Simulation summary

Formula  Space group  Functional  Result
TiNb2Te4Se2  R3m  r2SCAN+rVV10  zz component of the Ti electric-field-gradient tensor in its principal axis system -4.55 ×10²¹ V/m²; EFG asymmetry (Ti) 0.00; absolute value of the nuclear quadrupole coupling constant of titanium 27.2 MHz; highest-frequency Ti NQR line 5.82 MHz
C$_{10}$H$_{12}$Br$_{2}$CuN$_{4}$O$_{2}$  P$\bar{1}$  r2SCAN+rVV10  zz component of the Cu electric-field-gradient tensor in its principal axis system -7.68 ×10²¹ V/m²; EFG asymmetry (Cu) 0.01; absolute value of the nuclear quadrupole coupling constant of copper 40.9 MHz; highest-frequency Cu NQR line 20.4 MHz; zz component of the O electric-field-gradient tensor in its principal axis system 16.8 ×10²¹ V/m²; EFG asymmetry (O) 0.57
Cs$_{2}$LiVCl$_{6}$ (cesium lithium vanadium chloride)  P$\bar{3}$m1  r2SCAN+U+rVV10  zz component of the Cs electric-field-gradient tensor in its principal axis system 3.31 ×10²¹ V/m²; EFG asymmetry (Cs) 0.29; absolute value of the nuclear quadrupole coupling constant of cesium 0.275 MHz; highest-frequency Cs NQR line 0.058 MHz; zz component of the Li electric-field-gradient tensor in its principal axis system 0.039 ×10²¹ V/m²; EFG asymmetry (Li) 0.00
SrPt$_{2}$SbAs  P4/nmm  r2SCAN  zz component of the Sr electric-field-gradient tensor in its principal axis system -1.01 ×10²¹ V/m²; EFG asymmetry (Sr) 0.00; absolute value of the nuclear quadrupole coupling constant of strontium 7.45 MHz; highest-frequency Sr NQR line 1.24 MHz; zz component of the Sb electric-field-gradient tensor in its principal axis system 2.55 ×10²¹ V/m²; EFG asymmetry (Sb) 0.00
Ag$_{2}$CuPuCl$_{8}$ (silver copper plutonium chloride)  P$\bar{1}$  r2SCAN+U+rVV10  zz component of the Ag electric-field-gradient tensor in its principal axis system -3.16 ×10²¹ V/m²; EFG asymmetry (Ag) 0.81; zz component of the Cu electric-field-gradient tensor in its principal axis system -12.4 ×10²¹ V/m²; EFG asymmetry (Cu) 0.33; absolute value of the nuclear quadrupole coupling constant of copper 66.2 MHz; highest-frequency Cu NQR line 33.7 MHz
EuGd$_{2}$BeO$_{5}$ (europium gadolinium beryllium oxide)  P2$_{1}$/c  r2SCAN  zz component of the Eu electric-field-gradient tensor in its principal axis system 8.53 ×10²¹ V/m²; EFG asymmetry (Eu) 0.17; absolute value of the nuclear quadrupole coupling constant of europium 186 MHz; highest-frequency Eu NQR line 55.6 MHz; zz component of the Be electric-field-gradient tensor in its principal axis system -0.20 ×10²¹ V/m²; EFG asymmetry (Be) 0.91
intermetallic VPdGa$_{2}$  P4/mmm  r2SCAN  zz component of the V electric-field-gradient tensor in its principal axis system 0.51 ×10²¹ V/m²; EFG asymmetry (V) 0.00; absolute value of the nuclear quadrupole coupling constant of vanadium 0.641 MHz; highest-frequency V NQR line 0.137 MHz; zz component of the Pd electric-field-gradient tensor in its principal axis system 6.94 ×10²¹ V/m²; EFG asymmetry (Pd) 0.00
YAgW2O8  P-1  r2SCAN  zz component of the Ag electric-field-gradient tensor in its principal axis system -11.9 ×10²¹ V/m²; EFG asymmetry (Ag) 0.87; zz component of the Y electric-field-gradient tensor in its principal axis system 12.3 ×10²¹ V/m²; EFG asymmetry (Y) 0.16; zz component of the W electric-field-gradient tensor in its principal axis system -28.2 ×10²¹ V/m²; EFG asymmetry (W) 0.60
Hf2Ru5B4  Pbam  r2SCAN  zz component of the Hf electric-field-gradient tensor in its principal axis system 15.2 ×10²¹ V/m²; EFG asymmetry (Hf) 0.21; absolute value of the nuclear quadrupole coupling constant of hafnium 1238 MHz; highest-frequency Hf NQR line 264 MHz
intermetallic CaZn$_{2}$Ga$_{3}$  Immm  r2SCAN  zz component of the Ca electric-field-gradient tensor in its principal axis system 1.03 ×10²¹ V/m²; EFG asymmetry (Ca) 0.58; absolute value of the nuclear quadrupole coupling constant of calcium 1.02 MHz; highest-frequency Ca NQR line 0.210 MHz
Pb$_{5}$SnCl$_{12}$ (lead tin chloride)  C2/m  r2SCAN+rVV10  zz component of the Sn electric-field-gradient tensor in its principal axis system 5.30 ×10²¹ V/m²; EFG asymmetry (Sn) 0.01
intermetallic YRh$_{4}$Ga$_{6}$  P$\bar{6}$m2  r2SCAN  zz component of the Y electric-field-gradient tensor in its principal axis system -4.92 ×10²¹ V/m²; EFG asymmetry (Y) 0.00
intermetallic CaLa$_{5}$Ag$_{4}$  P4/mmm  r2SCAN  zz component of the Ca electric-field-gradient tensor in its principal axis system 0.09 ×10²¹ V/m²; EFG asymmetry (Ca) 0.59; absolute value of the nuclear quadrupole coupling constant of calcium 0.090 MHz; highest-frequency Ca NQR line 0.019 MHz
PuSi2  P6/mmm  r2SCAN  zz component of the Si electric-field-gradient tensor in its principal axis system -2.05 ×10²¹ V/m²; EFG asymmetry (Si) 0.10
K3Bi3SnS8  R-3m  r2SCAN+rVV10  zz component of the K electric-field-gradient tensor in its principal axis system -1.99 ×10²¹ V/m²; EFG asymmetry (K) 0.03; absolute value of the nuclear quadrupole coupling constant of potassium 2.91 MHz; highest-frequency K NQR line 1.45 MHz; zz component of the Bi electric-field-gradient tensor in its principal axis system 3.62 ×10²¹ V/m²; EFG asymmetry (Bi) 0.67
RaPdO$_{2}$ (radium palladium oxide)  Cmcm  r2SCAN  zz component of the Ra electric-field-gradient tensor in its principal axis system -43.1 ×10²¹ V/m²; EFG asymmetry (Ra) 0.64; zz component of the O electric-field-gradient tensor in its principal axis system -11.5 ×10²¹ V/m²; EFG asymmetry (O) 0.03; absolute value of the nuclear quadrupole coupling constant of oxygen 7.11 MHz; highest-frequency O NQR line 2.13 MHz